1. monoclinic HfO$_2$, nitrogen substituting for oxygen paired with calcium substituting for hafnium: DFT-HSE06 (remark: the host may rearrange around Ca_Hf–N_O(+5); Ca_Hf–N_O(+5) may not be converged; the host may rearrange around Ca_Hf(0); the host may rearrange around N_O(+6); N_O(+6) may not be converged) E$_b$ (Fermi level at the host's own trapped hole's level, positive means attraction) 1.40 eV
2. tetragonal YCu$_4$P$_3$ [No. 123]: DFT-r2SCAN mean Bader effective charge Q$_B$ of Y 1.75 e, mean Bader effective charge Q$_B$ of Cu 0.23 e, mean Bader effective charge Q$_B$ of P -0.89 e
3. ZrSi$_2$(010) (Cmcm)/Sb(0001) (R$\bar{3}$m): r2SCAN+rVV10 minimum distance across the interface d$_{min}$ 2.67 angstrom
4. Cu(PF6)F [Imma]: DFT-r2SCAN compression modulus 20 GPa
5. ZrNi2Cu3 [P6/mmm]: DFT-PBEsol DOS within ~0.2 eV of E$_F$ 0.571 states/eV per atom, Hill shear modulus 75.99 GPa, VRH-averaged elastic modulus E 199.3 GPa, elastic modulus C$_{11}$ 291.4 GPa, elastic modulus C$_{12}$ 130.7 GPa, elastic modulus C$_{13}$ 109.5 GPa
6. triclinic Na$_2$AlSi$_3$O$_8$(OH) [No. 2]: DFT-r2SCAN rms vibrational amplitude of H in the a direction at 298 K 0.133 angstrom, root-mean-square displacement of hydrogen atoms along b at 298 K 0.152 angstrom, r.m.s. amplitude of thermal vibration of H along the c-axis at T = 298 K 0.145 angstrom, rms vibrational amplitude of Si in the a direction at 298 K 0.077 angstrom, root-mean-square displacement of silicon atoms along b at 298 K 0.078 angstrom, r.m.s. amplitude of thermal vibration of Si along the c-axis at T = 298 K 0.076 angstrom
7. tetragonal Ni$_6$SiAs [No. 123], (1 1 2)-oriented surface, spin-unpolarized: DFT-r2SCAN surface energy σ 1.7 J/m^2
8. Ba3Ca4H12BrCl [P-6]: DFT-r2SCAN density ρ 3.42 g/cc, energy relative to competing phases 79 meV/atom, cohesive energy 3.05 eV per atom
9. monoclinic MnPuF$_6$·3H$_2$O [No. 9]: r2SCAN+U magnetic moment 0.5 μB per atom
10. Rh5Cu2GaB2 [P4/mbm]: DFT-r2SCAN bare intraband plasma frequency ħω_p 4.25 eV, minimum principal-axis bare plasma energy ħω_p,min 2.92 eV, lowest plasmon energy 15.99 eV, plasmonic figure of merit −ε′/ε″ at 633 nm 0.05, solar-weighted absorptance of an optically thick sample 39 %, luminous transmittance of a 10 nm thick film 27 %
11. Y2PdPt3Ga2 [P3m1]: DFT-r2SCAN shear modulus G 44.6 GPa, Young's modulus (Y) 120 GPa, Poisson's coefficient ν 0.35, density ρ 11.2 g/cc, B 132 GPa, elastic anisotropy (universal index) 0.16
12. TiTa2C2 [Immm], on the lattice of HfTa2C2: PET-OMAD-S (machine-learned potential) frequency of the lowest Γ-point optical mode (negative values denote imaginary frequencies) 160.8 cm^-1
13. Ca2PtZn [Amm2]: DFT-r2SCAN compression modulus 49 GPa
14. monoclinic Mg$_2$In$_3$Bi$_2$ [No. 12]: r2SCAN+rVV10 mean Bader effective charge Q$_B$ of Mg 1.45 e, mean Bader effective charge Q$_B$ of In -0.26 e, mean Bader effective charge Q$_B$ of Bi -1.05 e
15. orthorhombic Sr$_2$SnSe$_3$F$_2$ [No. 62]: DFT-r2SCAN energy separation between the two highest valence bands 0.00 eV
16. orthorhombic Mn$_3$Ga$_2$Si [No. 65], lattice parameters set to Mn$_3$Al$_2$Si values: DFT-r2SCAN magnetic moment 1.3 μB per atom
17. MgSnGeBr6 [P42nm]: r2SCAN+rVV10 V$_{zz}$ at the Ge nucleus 1.99 ×10²¹ V/m², asymmetry parameter of the electric field gradient at Ge 0.89, Ge quadrupolar coupling constant C$_Q$ (absolute value) 9.42 MHz, highest pure quadrupole resonance frequency of germanium 1.46 MHz
18. tetragonal Fe$_4$Rh [No. 87]: DFT-r2SCAN Fe 3d projected DOS at the Fermi level (states/eV per Fe atom) 0.39, Rh 4d projected DOS at the Fermi level (states/eV per Rh atom) 0.23
19. orthorhombic NbVO$_5$ [No. 62]: r2SCAN+rVV10 shear modulus G 41 GPa, Young's modulus (Y) 109 GPa
20. HfSnSe4 [P4122]: DFT-r2SCAN atomic volume 27 Å³ per atom
21. rhombohedral ZnIn$_4$As$_4$S [No. 160], lattice parameters set to ZnIn$_4$P$_4$S values: DFT-r2SCAN frequency of the lowest Γ-point optical mode (negative values denote imaginary frequencies) 29.48 cm^-1
22. Y2Te3 [C2/m], at 600 K: r2SCAN+rVV10 frequency at which the normalised accumulated lattice thermal conductivity for 100 nm crystallites reaches 50% 40 cm^-1, frequency at which the normalised accumulated lattice thermal conductivity for 100 nm crystallites reaches 90% 115 cm^-1
23. PbFCl-type PrOCl: DFT-r2SCAN electron–LO-phonon coupling constant α$_e$ 2.24, electron polaron binding energy 101 meV, polaron effective mass m*$_p$ (electron) 0.80 m_0, averaged LO-phonon energy E$_{LO}$ 44 meV
24. TaPt7 [Fm-3m], on the lattice of TaIr7: DFT-HSE06 calculated bandgap energy 0.0 eV